* WNa3O4Cl (P4/nmm), phosphorus on the oxygen site, 1 in every 16 substituted: r2SCAN cell spin magnetic moment 1 μ_B, largest local magnetic moment (spin contribution) 0.429 μ_B
* cubic TiSrO3, iridium on the strontium site, 1 in every 8 substituted: r2SCAN (remark: doubtful: the cell's symmetry or starting geometry may have kept it from a lower structure) cell spin magnetic moment 3 μ_B, largest local magnetic moment (spin contribution) 2.463 μ_B
* C (R-3m), substitutional phosphorus impurity (site 1 of 2), 1 in every 64 substituted: rVV10 (remark: doubtful: the moment doesn't fit the electron count, so bands are partly filled on this k-mesh) cell spin magnetic moment 0.605 μ_B, largest local magnetic moment (spin contribution) 0.043 μ_B
* AgCs2Cl (Cmcm), neutral chlorine monovacancy, supercell of 40 atoms: r2SCAN cell spin magnetic moment 1 μ_B, largest local magnetic moment (spin contribution) 0.028 μ_B
* Li4MoO5 (P-1), Br substituting for O (site 2 of 5), 1 in 20: r2SCAN cell spin magnetic moment 1 μ_B
* alpha-SrSiO3 (C2/c), gallium on the silicon site (site 2 of 2), 1 in every 6 substituted: LDA cell spin magnetic moment 0.999 μ_B, largest local magnetic moment (spin contribution) 0.214 μ_B